First-principles data

MgNbRh2 (space group Fm-3m), lattice fixed to that of MgNbFe2
functional: DFT-HSE06
density of states N(E) averaged over approximately EF ± 0.2 eV: 0.645 states/eV per atom
Fermi velocity averaged over the Fermi surface: 3.512 10⁵ m/s
elastic tensor component C11: 102.6 GPa
elastic tensor component C12: 170.7 GPa
elastic tensor component C44: 56.85 GPa

Fe3PtNi4 (space group Pmmm)
functional: DFT-PBEsol
density of states N(E) averaged over approximately EF ± 0.2 eV: 0.875 states/eV per atom
spin polarisation of the electronic states near the Fermi level: -57.67 %
maximum atom-resolved spin moment: 2.832 μB

ordered PdGe0.5Si0.5 (space group P2_1), (100) facet, 9.8 Å thick
functional: r2SCAN+rVV10
density of states N(E) averaged over approximately EF ± 0.2 eV: 0.295 states/eV per atom

W3TiC2Si2 (space group P3m1)
functional: WC
density of states N(E) averaged over approximately EF ± 0.2 eV: 0.455 states/eV per atom

MgLa2CoAg (space group P4/mmm)
functional: SCAN
density of states N(E) averaged over approximately EF ± 0.2 eV: 0.598 states/eV per atom

B4N2PAs (space group Cm), lattice fixed to that of B4N2PSb
functional: GFN1-xTB (tight binding)
density of states N(E) averaged over approximately EF ± 0.2 eV: 0.179 states/eV per atom

NaIr2 (space group Fd-3m)
functional: DFT-PBEsol
density of states N(E) averaged over approximately EF ± 0.2 eV: 1.751 states/eV per atom
G_VRH: 30.01 GPa
VRH-averaged elastic modulus E: 85.11 GPa
elastic tensor component C11: 185.5 GPa
elastic tensor component C12: 166.3 GPa
elastic tensor component C44: 61.18 GPa

LiAu2ZnAl (space group P3m1)
functional: DFT-PBEsol
density of states N(E) averaged over approximately EF ± 0.2 eV: 0.319 states/eV per atom
G_VRH: 32.78 GPa
VRH-averaged elastic modulus E: 87.69 GPa
elastic tensor component C11: 118.7 GPa
elastic tensor component C12: 54.91 GPa
elastic tensor component C13: 68.99 GPa

Ti4RuCu (space group P4/mmm), lattice fixed to that of Ti4RuAg
functional: DFT (LDA)
density of states N(E) averaged over approximately EF ± 0.2 eV: 0.665 states/eV per atom

SrZnGa (space group P6_3/mmc)
functional: MS2
density of states N(E) averaged over approximately EF ± 0.2 eV: 0.729 states/eV per atom

RuPb4P4 (space group P1)
functional: SOGGA11
density of states N(E) averaged over approximately EF ± 0.2 eV: 0.243 states/eV per atom

NaGaSn (space group P63/mmc)
functional: MS2
density of states N(E) averaged over approximately EF ± 0.2 eV: 0.080 states/eV per atom

CrMoRu6 (space group P-6m2), +2% axial strain in the [11-20] direction
functional: TM
density of states N(E) averaged over approximately EF ± 0.2 eV: 1.093 states/eV per atom

Au4AgCuAl2 (space group R-3m), +6.75% shear strain between [11-20] and [1-100]
functional: SCAN+rVV10
density of states N(E) averaged over approximately EF ± 0.2 eV: 0.250 states/eV per atom

Cr3Si (space group Pm-3n), -3% biaxial strain in the (111) plane, other dimensions held
functional: DFT-PBEsol
density of states N(E) averaged over approximately EF ± 0.2 eV: 0.608 states/eV per atom
ΔE vs. the undeformed cell: 42.92 meV/atom
half-trace of the in-plane stress tensor (compression negative): -22.21 GPa

MoIr3 (space group P63/mmc), +2.4% biaxial strain in the (11-20) plane, other dimensions held
functional: WC
density of states N(E) averaged over approximately EF ± 0.2 eV: 0.656 states/eV per atom